Hf2ZrNiPd3As4 (Cm)
functional: hybrid DFT (HSE06)
mean interatomic distance between nickel and its 7 nearest neighbouring atoms: 2.495 Å
mean interatomic distance between palladium and its 7 nearest neighbouring atoms: 2.617 Å